hexagonal sodium magnesium sulfide Na$_6$MgS$_4$ (space group P6$_3$mc) by DFT-r2SCAN => total spin moment 0.00 μB per formula unit
cubic In-Nb-Cu compound InNbCu$_4$ (space group F-43m) by DFT-PBEsol (remark: another spin order may be lower) => total magnetic moment 1.50 μB per formula unit
orthorhombic scandium indium oxide Sc$_3$InO$_2$ (space group Pmmn) by DFT-r2SCAN => magnetic moment 0.00 μB/formula unit
MgBP3O10 (space group C2) by DFT-HSE06 => net magnetic moment 0.00 μB per formula unit
tetragonal strontium ruthenium arsenide SrRu$_2$As$_2$ (space group I4/mmm) by DFT-PBE => net magnetic moment 0.00 μB per formula unit
monoclinic Ag$_2$HgGeTeSe$_3$ (space group Cm) by r²SCAN+rVV10 => magnetic moment per formula unit 0.00 μB
LaCo4Ge2 (space group P42/mnm) by DFT-r2SCAN => magnetic moment 6.00 μB per formula unit
triclinic AgHf$_2$O$_3$(BO$_3$) (space group P-1) by DFT-HSE06 => total spin moment 0.00 μB/formula unit
orthorhombic Ti-Mn-Pd-Cd compound TiMnPdCd (space group Pmmm) by DFT-PBEsol (remark: doubtful; another spin order may be lower) => total spin moment 1.12 μB per formula unit
tetragonal potassium lanthanum ruthenium sulfide KLaRu$_2$S$_6$ (space group P4/mmm) by DFT-PBE (remark: doubtful; another spin order may be lower) => net moment per formula unit 3.11 μB
rhombohedral Ni-Cu-Zn-Ga compound Ni$_2$Cu$_4$Zn$_5$Ga$_2$ (space group R-3m) by DFT-r2SCAN => total spin moment per formula unit 0.00 μB
V5MnFe4 (space group P4/mmm) by rVV10 (remark: doubtful; another spin order may be lower) => net magnetic moment 2.99 μB per formula unit
rhombohedral Gd-Y-Pt-Sn compound GdYPt$_2$Sn$_2$ (space group R3m) by DFT-HSE06 (remark: another spin order may be lower) => magnetic moment 7.93 μB/formula unit
rock-salt TiN (space group Fm-3m) by SCAN => total magnetic moment 0.00 μB per formula unit
tetragonal Mn-Zn compound MnZn$_2$ (space group I4/mmm) by DFT-r2SCAN (remark: the magnetic order is undecided) => magnetic moment 3.8 μB/formula unit
MgAl3Si5 (space group P-43m) by DFT-r2SCAN => total spin moment 0.00 μB per formula unit
monoclinic Mn-Ni-Pt compound Mn$_2$Ni$_3$Pt$_2$ (space group C2/m) by DFT-r2SCAN => net moment per formula unit 0.00 μB
Li3Pb2US6 (lithium lead uranium sulfide) (space group C2/m) by DFT-r2SCAN => magnetic moment per formula unit 0.00 μB
hexagonal plutonium manganese germanide PuMnGe (space group P6$_3$/mmc) by DFT-r2SCAN => net moment per formula unit 1.37 μB
monoclinic TlSbSe$_2$ (space group C2/m) by r²SCAN+rVV10 => total magnetic moment 0.00 μB per formula unit
VCoAs (space group Pnma) by DFT-r2SCAN => total spin moment 0.00 μB/formula unit
cubic strontium nickel chromium oxide SrNi$_3$Cr$_4$O$_{12}$ (space group Im-3) by PBE+U (remark: another spin order may be lower) => net magnetic moment 2.04 μB/formula unit
orthorhombic potassium cobalt iron fluoride K$_2$CoFeF$_7$ (space group Imma) by PBE+U (remark: another spin order may be lower) => total spin moment 2.00 μB per formula unit
orthorhombic Ni-Au-In-Sn compound Ni$_3$Au$_3$InSn (space group Pmm2) by DFT (LDA) => total spin moment 0.46 μB per formula unit